| crystal | symmetry | theory | QP renormalization factor Z_VBM | Z_CBM |
|---|---|---|---|---|
| La2O2(O2) | C2/m, No. 12 | GW (G0W0@r2SCAN) | 0.77 | 0.82 |
| AgCuHgSnS4 | I-4, No. 82 | GW (G0W0@HSE06) | 0.73 | 0.77 |